Calculated properties

triclinic AuIn3O6 (P-1), absolute temperature 600 K / r2SCAN / median free path (heat carriers): 20 nm / median speed (heat carriers): 2.9 km/s / median lifetime (heat carriers): 5.6 ps
AgAlSnSe4 (I-4), at 300 K / r²SCAN+rVV10 / median free path (heat carriers): 60 nm / median speed (heat carriers): 1.6 km/s / median lifetime (heat carriers): 31 ps
Ca2NiMnO6 (P312), at 300 K / r²SCAN+U / median free path (heat carriers): 49 nm / median speed (heat carriers): 4.8 km/s / median lifetime (heat carriers): 7.9 ps
triclinic YPSe2S2 (P-1), absolute temperature 600 K / r²SCAN+rVV10 / median free path (heat carriers): 15 nm / median speed (heat carriers): 1.9 km/s / median lifetime (heat carriers): 7.4 ps
orthorhombic Ti2S (Pnnm), absolute temperature 600 K / r2SCAN / median free path (heat carriers): 16 nm / median speed (heat carriers): 3.7 km/s / median lifetime (heat carriers): 4.3 ps
trigonal MgPdF6 (P-31c), absolute temperature 600 K / r2SCAN / median free path (heat carriers): 13 nm / median speed (heat carriers): 2.5 km/s / median lifetime (heat carriers): 5.1 ps
orthorhombic InAlS3 (Cmc2_1), absolute temperature 600 K / r²SCAN+rVV10 / median free path (heat carriers): 41 nm / median speed (heat carriers): 2.6 km/s / median lifetime (heat carriers): 14 ps
tetragonal ZnTiN2 (I-42d), absolute temperature 600 K / r2SCAN / median free path (heat carriers): 69 nm / median speed (heat carriers): 3.6 km/s / median lifetime (heat carriers): 18 ps
monoclinic SrLaNiRuO6 (Pc), absolute temperature 600 K / r²SCAN+U / median free path (heat carriers): 26 nm / median speed (heat carriers): 3.0 km/s / median lifetime (heat carriers): 6.2 ps
trigonal Ba5Ir2O9 (P321), absolute temperature 300 K / r2SCAN / median free path (heat carriers): 22 nm / median speed (heat carriers): 2.0 km/s / median lifetime (heat carriers): 11 ps
LiSr2Be(B2O5)(BO3) (P21/c), at 300 K / r2SCAN / median free path (heat carriers): 9.5 nm / median speed (heat carriers): 2.9 km/s
Ag2MnInS4 (I-4), at 300 K / r2SCAN / median free path (heat carriers): 60 nm / median speed (heat carriers): 1.7 km/s / median lifetime (heat carriers): 28 ps
PtSnS4 (P2/m), at 300 K / r²SCAN+rVV10 / median free path (heat carriers): 110 nm / median speed (heat carriers): 3.0 km/s / median lifetime (heat carriers): 29 ps
rhombohedral VMoF6 (R-3), absolute temperature 300 K / r²SCAN+U / median free path (heat carriers): 28 nm / median speed (heat carriers): 3.5 km/s / median lifetime (heat carriers): 8.0 ps
monoclinic Sr6Co5O15 (C2), absolute temperature 600 K / r²SCAN+U / median free path (heat carriers): 2.6 nm / median speed (heat carriers): 3.0 km/s / median lifetime (heat carriers): 1.4 ps
rhombohedral Mg2FeAsO6 (R3), absolute temperature 600 K / r²SCAN+U / median free path (heat carriers): 19 nm / median speed (heat carriers): 4.4 km/s / median lifetime (heat carriers): 3.8 ps
MgCdSe2 (R3m), at 300 K / r²SCAN+rVV10 / median free path (heat carriers): 58 nm / median speed (heat carriers): 1.9 km/s / median lifetime (heat carriers): 31 ps
defect chalcopyrite HgIn2Te4 (I-4), absolute temperature 300 K / r²SCAN+rVV10 / median free path (heat carriers): 54 nm / median speed (heat carriers): 1.3 km/s / median lifetime (heat carriers): 34 ps
AlTaO4 (I41md), at 300 K / r2SCAN / median free path (heat carriers): 38 nm / median speed (heat carriers): 3.0 km/s / median lifetime (heat carriers): 11 ps
ZrTeS2 (P21/m), at 600 K / r²SCAN+rVV10 / median free path (heat carriers): 25 nm / median speed (heat carriers): 2.3 km/s / median lifetime (heat carriers): 9.4 ps
monoclinic Nd2MgSnO6 (P2_1/c), absolute temperature 300 K / r2SCAN / median free path (heat carriers): 66 nm / median speed (heat carriers): 3.1 km/s / median lifetime (heat carriers): 18 ps
rhombohedral ordered ZnTe0.5Se0.5 (R3m), absolute temperature 300 K / r²SCAN+rVV10 / median free path (heat carriers): 99 nm / median speed (heat carriers): 2.1 km/s / median lifetime (heat carriers): 53 ps
Y6RhO12 (R-3), at 300 K / r2SCAN / median free path (heat carriers): 40 nm / median speed (heat carriers): 3.4 km/s / median lifetime (heat carriers): 9.1 ps
trigonal SnGeTe3 (P-31m), absolute temperature 600 K / r²SCAN+rVV10 / median free path (heat carriers): 14 nm / median speed (heat carriers): 1.5 km/s / median lifetime (heat carriers): 7.9 ps